According to DFT (PBEsol), AgGa2Zr [P4/mmm, tetragonal] has a (ρλ)_avg over directions of 14.39 10⁻¹⁶ Ω m², a basal-plane ρλ of 18.15 10⁻¹⁶ Ω m², a (ρλ)_c of 10.18 10⁻¹⁶ Ω m², a Voigt-Reuss-Hill Poisson ratio ν_VRH of 0.290, a speed of sound (longitudinal, polycrystalline) of 4.862 km/s and a transverse sound velocity vt of the polycrystalline aggregate of 2.645 km/s.